Simulation summary

With r²SCAN+rVV10, we obtain for a ThSe2(001)/Cs2S3(110) junction a work of separation of 0.68 J/m2, a shortest interfacial contact distance of 2.90 Å and a dipole potential step across the interface of 1.89 eV. Calculations on P42/mnm MgF2(101) on P63/mmc MoS2(0001) with r²SCAN+rVV10 yield a work of separation of 0.28 J/m2, a shortest interfacial contact distance of 3.00 Å and a dipole potential step across the interface of 0.19 eV.